crystal; space group; method; result
Al₂PAs; Cm; DFT-PBE; "cell volume 354.2 Å³; number of formula units Z 4"
Ta-Co-Ni-Cu compound TaCoNiCu; Pmmm; r2SCAN+rVV10; cell volume (Z = 1) 48.73 Å³
Np-Ga compound Np₃Ga₈; P6/mmm; DFT (r2SCAN); "cell volume 242.7 Å³; number of atoms in the cell 11"
platinum telluride Pt₅Te₄; P2₁/c; DFT (r2SCAN); "cell volume 393.3 Å³; number of formula units Z 2; volume per atom 21.85 Å³"
cesium tin phosphide CsSnP; R3m; PBEsol+D3; "cell volume (hexagonal axes, 9 atoms) 283.5 Å³; volume per atom 31.49 Å³"
beta-tin Si; -; rSCAN; "cell volume 60.89 Å³; number of atoms in the cell 4"
Ag2InGaSe4; I-4; vdW-DF3-opt2; "cell volume 424.5 Å³; number of formula units Z 2"
Zr-Pd-Au-Al compound Zr₃PdAu₅Al₃; Imm2; HSEsol+SOC; cell volume (24 atoms) 415.4 Å³
zinc-blende ZnS; -; PW91; "cell volume 164.8 Å³; number of formula units Z 4; volume per atom 20.60 Å³"
In7AsP6; Cmc21; r2SCAN+rVV10; "cell volume 1448 Å³; number of formula units Z 4"
In6Al7; R-3m; DFT-PBEsol; cell volume (hexagonal axes, Z = 3) 811.9 Å³
magnesium palladium antimonide Mg₃Pd₄Sb; C2/m; DFT-PBEsol; "cell volume 258.2 Å³; number of formula units Z 2"